Computed values

crystal & space group & method & formation energy [eV/atom] \\
\hline
SiTe₂ (silicon ditelluride) & No. 14 & r2SCAN+rVV10 & -0.08 \\
Mg3 Rh2 Sr1 & No. 191 & r2SCAN & -0.35 \\
Nb1 Ru1 Ta1 & No. 69 & r2SCAN & -0.11 \\
Bi₂Mo₃O₁₂ (dibismuth trimolybdenum dodecaoxide) & No. 14 & B3LYP & -1.88 \\